First-principles data

DFT-PBEsol gives PrMn2SiGe (Cmcm) a mean distance from Ge to its 5 nearest neighbours of 2.422 Å.